Simulation summary

At the r2SCAN level, NaIrGe2As (space group I4mm) shows a volume of the conventional unit cell of 194.9 Å³ and a number of atoms in the cell of 10. At the MACE-MPA-0 (machine-learned potential) level, Ca3ZnO4 (space group Pm) shows a unit cell volume (Z = 1) of 125.4 Å³ and a volume per atom of 15.67 Å³. At the OFR2 level, Cr3NiN (space group P-4m2) shows a cell volume of 52.04 Å³ and a number of formula units Z of 1. At the PBEsol level, NbN (space group I41md) shows a conventional cell volume (Z = 4) of 85.22 Å³. At the PET-OMat-S (machine-learned potential) level, Pt3AgCu4 (space group P2/m) shows a unit cell volume (Z = 1) of 112.6 Å³. According to PET-OMat-S (machine-learned potential), Cs2InYBrCl5 (space group I4mm) has a volume of the unit cell (20 atoms) of 773.7 Å³ and a volume per atom of 38.68 Å³. At the r2SCAN+rVV10 level, Re6Te3Se8 (space group P1) shows a cell volume V of 422.3 Å³ and a number of formula units Z of 1. According to PET-OMat-S (machine-learned potential), Ti3NiSi8 (space group Cmmm) has a volume of the conventional unit cell (Z = 2) of 377.3 Å³.